Task: estimate the r2SCAN+U result for Sr3Fe2O5Cl2 (space group I4/mmm, no. 139).
Answer: lattice vibrational entropy at 50 K 25 J/(mol K), lattice vibrational entropy at 100 K 92 J/(mol K), lattice vibrational entropy at 200 K 218 J/(mol K), lattice vibrational entropy at 298 K 314 J/(mol K), lattice vibrational entropy at 600 K 506 J/(mol K) and lattice vibrational entropy at 1000 K 655 J/(mol K)

Q: What does r2SCAN+U give for NaCaMn2(HPO4)2(PO4) (space group C2/c, no. 15)?
A: The lattice vibrational entropy at 50 K is 21 J/(mol K), the lattice vibrational entropy at 100 K is 86 J/(mol K), the lattice vibrational entropy at 200 K is 227 J/(mol K), the lattice vibrational entropy at 298 K is 346 J/(mol K), the lattice vibrational entropy at 600 K is 617 J/(mol K) and the lattice vibrational entropy at 1000 K is 853 J/(mol K).

Q: What does r²SCAN give for defect chalcopyrite zinc gallium sulfide (ZnGa2S4)?
A: The lattice vibrational entropy at 50 K is 18.2 J/(mol K), the lattice vibrational entropy at 100 K is 59.5 J/(mol K), the lattice vibrational entropy at 200 K is 136.5 J/(mol K), the lattice vibrational entropy at 298 K is 195.3 J/(mol K), the lattice vibrational entropy at 600 K is 309.4 J/(mol K) and the lattice vibrational entropy at 1000 K is 396.9 J/(mol K).

Q: What does r2SCAN+U give for MgVO3 (space group Cmcm, no. 63)?
A: The lattice vibrational entropy at 50 K is 4.5 J/(mol K), the lattice vibrational entropy at 100 K is 17.5 J/(mol K), the lattice vibrational entropy at 200 K is 51.0 J/(mol K), the lattice vibrational entropy at 298 K is 82.5 J/(mol K), the lattice vibrational entropy at 600 K is 154.0 J/(mol K) and the lattice vibrational entropy at 1000 K is 214.0 J/(mol K).

Task: estimate the r²SCAN result for wurtzite beryllium monosulfide (BeS).
Answer: lattice vibrational entropy at 50 K 0.6 J/(mol K), lattice vibrational entropy at 100 K 4.6 J/(mol K), lattice vibrational entropy at 200 K 17.2 J/(mol K), lattice vibrational entropy at 298 K 29.8 J/(mol K), lattice vibrational entropy at 600 K 58.8 J/(mol K) and lattice vibrational entropy at 1000 K 83.0 J/(mol K)
Experimentally, BeS (cubic, F-43m) has a standard entropy of 34 J/(mol K).

Q: What does r²SCAN give for Sr3P6O6N8 (space group P-3, no. 147)?
A: The lattice vibrational entropy at 50 K is 28 J/(mol K), the lattice vibrational entropy at 100 K is 92 J/(mol K), the lattice vibrational entropy at 200 K is 230 J/(mol K), the lattice vibrational entropy at 298 K is 352 J/(mol K), the lattice vibrational entropy at 600 K is 649 J/(mol K) and the lattice vibrational entropy at 1000 K is 911 J/(mol K).

Q: What does r²SCAN give for Pr4Si3S12 (space group R3c, no. 161)?
A: The lattice vibrational entropy at 50 K is 65 J/(mol K), the lattice vibrational entropy at 100 K is 182 J/(mol K), the lattice vibrational entropy at 200 K is 393 J/(mol K), the lattice vibrational entropy at 298 K is 549 J/(mol K), the lattice vibrational entropy at 600 K is 857 J/(mol K) and the lattice vibrational entropy at 1000 K is 1092 J/(mol K).

Task: estimate the r2SCAN+U result for beta-KCeF4.
Answer: lattice vibrational entropy at 50 K 12.6 J/(mol K), lattice vibrational entropy at 100 K 46.8 J/(mol K), lattice vibrational entropy at 200 K 116.4 J/(mol K), lattice vibrational entropy at 298 K 167.4 J/(mol K), lattice vibrational entropy at 600 K 266.4 J/(mol K) and lattice vibrational entropy at 1000 K 342.0 J/(mol K)

Q: What does r2SCAN+U give for Fe2WO6 (space group Pbcn)?
A: The lattice vibrational entropy at 50 K is 7.2 J/(mol K), the lattice vibrational entropy at 100 K is 33.3 J/(mol K), the lattice vibrational entropy at 200 K is 98.1 J/(mol K), the lattice vibrational entropy at 298 K is 158.4 J/(mol K), the lattice vibrational entropy at 600 K is 291.6 J/(mol K) and the lattice vibrational entropy at 1000 K is 400.5 J/(mol K).

Task: estimate the r²SCAN result for Cs2HAsO4·2H2O (space group P21/c).
Answer: lattice vibrational entropy at 50 K 57 J/(mol K), lattice vibrational entropy at 100 K 127 J/(mol K), lattice vibrational entropy at 200 K 230 J/(mol K), lattice vibrational entropy at 298 K 307 J/(mol K), lattice vibrational entropy at 600 K 473 J/(mol K) and lattice vibrational entropy at 1000 K 617 J/(mol K)

Task: estimate the r²SCAN result for Cr4GeSe8 (space group F-43m, no. 216).
Answer: lattice vibrational entropy at 50 K 42 J/(mol K), lattice vibrational entropy at 100 K 139 J/(mol K), lattice vibrational entropy at 200 K 309 J/(mol K), lattice vibrational entropy at 298 K 426 J/(mol K), lattice vibrational entropy at 600 K 645 J/(mol K) and lattice vibrational entropy at 1000 K 809 J/(mol K)

Q: What does r²SCAN give for KEuSiS4 (space group P2_1, no. 4)?
A: The lattice vibrational entropy at 50 K is 30.1 J/(mol K), the lattice vibrational entropy at 100 K is 82.6 J/(mol K), the lattice vibrational entropy at 200 K is 166.6 J/(mol K), the lattice vibrational entropy at 298 K is 226.1 J/(mol K), the lattice vibrational entropy at 600 K is 340.9 J/(mol K) and the lattice vibrational entropy at 1000 K is 428.4 J/(mol K).